compound	symmetry	method	result
TiRu3RhAl3	No. 99	SevenNet-0 (machine-learned potential)	conventional cell volume (8 atoms) 111.0 Å³
RaAuAs	No. 63	r2SCAN+rVV10	conventional cell volume (Z = 4) 369.8 Å³
La3NbBi5	No. 193	DFT-PBEsol	conventional cell volume 514.8 Å³; number of formula units Z 2; volume per atom 28.60 Å³
AgRuAu2	No. 119	DFT (LDA)	conventional cell volume 126.1 Å³; number of formula units Z 2; volume per atom 15.76 Å³
hexagonal CuS	-	PET-OMATPES (a learned potential that was trained on r2SCAN), at its own relaxed structure and not DFT's	conventional cell volume 200.6 Å³; number of atoms in the cell 12
Ba2AgTeO6	No. 87	DFT-r2SCAN	conventional cell volume 295.4 Å³; number of formula units Z 2
Y2C3N6	No. 12	DFT-PBEsol	conventional cell volume (22 atoms) 274.3 Å³
RbLi2SbBr6	No. 148	DFT-PBEsol	conventional cell volume (hexagonal axes, Z = 3) 1003 Å³